Simulation summary

[DFT-PBEsol] monoclinic WPd3Au intermetallic [Cm]: volume = 15.0 Å³ per atom
[EAM (force field)] W6Co3NiAl6 [P-6]: volume = 16.0 Å³ per atom